Simulation summary

Formula & Space group & Functional & Highest DMFT-calculated instantaneous local moment along the quantization axis [μ_B] & Maximum persistent local moment μ$_{loc}$ (one Cartesian component, paramagnetic DMFT) [μ_B] \\
\hline
Cu6SnO8 & Fm-3m & r²SCAN+DMFT at 600 K, paramagnetic & 0.91 & 0.79 \\